Calculated properties

DFT-HSE06 run on Fe2Se3S (Pm), (100) surface, ending in S over Fe, from the bulk band edges finished: surface ionization energy = 5.9 eV
DFT-r2SCAN run on SrAuIn4 (Cmcm), (150) surface finished: surface formation energy = 0.6 J/m2
HSE06+SOC run on Sb₂TeSe₂ (R3m), n-type carriers finished: maximum S²σ/τ at 300 K for abs(S) ≥ 100 μV/K = 1.8 ×10¹⁰ W/(m K² s), maximum S²σ/τ at 600 K for abs(S) ≥ 100 μV/K = 8.3 ×10¹⁰ W/(m K² s)
r2SCAN+rVV10 run on C24H24N10O8Zn (P-1) finished: mean atomic volume = 9 Å³ per atom
DFT-r2SCAN run on ZnRhHfSc (P4mm) finished: magnitude of e²qQ/h at the Zn site = 7.25 MHz, highest nuclear quadrupole resonance frequency of zinc = 2.18 MHz
r2SCAN shifted to the HSE06 gap run on ScP5 (P21/m) finished: calculated offset of the absorption onset above the band gap = 0.49 eV, direct optical absorption onset E_onset at 10 μm⁻¹ = 2.01 eV, direct absorption coefficient at 589 nm = 12 per μm, ideal solar cell efficiency η (thickness L = 0.5 μm, direct absorption) = 15.9 %
self-consistent phonons (a learned potential corrected by r2SCAN, on DFT's structure as the potential relaxed it when warm) run on Ti₂ON₂ (P1) finished: dynamical stabilization temperature (SCPH, r2SCAN-corrected potential) = 0.0 K, anharmonicity score at 300 K for classical nuclei from SCPH with an r²SCAN-corrected ML potential = 0.22, SCPH static frequency of the lowest cell-doubling phonon at 300 K with an r2SCAN-corrected MLIP = 105 cm^-1, static-limit frequency of the softest q = 0 optical phonon at 300 K from SCPH with a machine-learned force field corrected to r²SCAN = 149 cm^-1, static ω of the lowest optical phonon at Γ (if polar, T = 300 K, SCPH, r²SCAN-corrected ML potential) = 149 cm^-1, static frequency of the softest supercell mode at 300 K from SCPH with an r2SCAN-corrected MLIP = 105 cm^-1
r2SCAN+U run on wolframite-type NiMoO4 (P2/c) finished: average Bader charge of Ni = 1.43 e, average Bader charge of Mo = 2.90 e, average Bader charge of O = -1.08 e
r2SCAN+rVV10 run on amorphous Li₁₅.₂Si₁₃B₁₁.₇Al₃.₅O₅₆.₅ (remark: a learned potential made the glass) finished: high-frequency dielectric constant = 2.35, ε_static = 6.11
DFT-r2SCAN run on In₂PtBa (Cmcm) finished: mass density = 8.61 g/cm3, E_hull (compound itself excluded from the hull) = -21 meV/atom, E_coh = 3.90 eV/atom, Fermi-level density of states = 0.41 per eV per atom
DFT-r2SCAN run on Al₆MgGeP₈ (Pmn2₁), (100) face finished: surface formation energy = 0.9 J/m2
DFT-PBEsol run on Ta₂O₅ (tantalum pentoxide) (Pmmn), (001)-plane biaxial strain: +4.5%, cell clamped out of plane finished: calculated band gap = 2.0 eV [observed: unstrained Ta2O5 (phase not stated): band gap 4.1 eV (approximate value)]
HSE06+D3 run on CIN (R3m), at 2 GPa finished: mean atomic volume = 23 Å³ per atom
DFT-r2SCAN run on ordered Cd₀.₅Zn₀.₅O (R3m) finished: cadmium electric field gradient (Vzz) = -2.96 ×10²¹ V/m², EFG asymmetry parameter η at the Cd site = 0.00, zinc electric field gradient (Vzz) = -1.68 ×10²¹ V/m², EFG asymmetry parameter η at the Zn site = 0.00, magnitude of e²qQ/h at the Zn site = 4.96 MHz, highest nuclear quadrupole resonance frequency of zinc = 1.49 MHz
r2SCAN+rVV10 run on Tl(0001)/PdS₂ monolayer junction finished: unrelaxed work of adhesion = 0.524 J/m2, height of the monolayer above the substrate surface = 2.79 angstrom, work function Φ of the contact = 3.61 eV, shift of the vacuum level caused by the 2D overlayer = 0.780 eV
r2SCAN+rVV10 with HSE06 band edges run on CoGa₃(001) contact to CuAlTe₂(001) (remark: this method failed a lab check: a barrier's change between two metals on one substrate) finished: electron barrier height = 1.75 eV, hole barrier height = 0.37 eV